Calculated properties

SrMn2AsN2 (P-1) was studied in DFT-r2SCAN, where its energy above hull equals 215 meV/atom, its cohesive energy equals 4.06 eV/atom and its density equals 4.39 g/cm³.
Within r2SCAN+U, SrFeTeO6 (C2) is found to have an energy above hull of 17 meV/atom, a density of 4.93 g/cm³ and a formation energy with spin-orbit coupling of -1.822 eV/atom.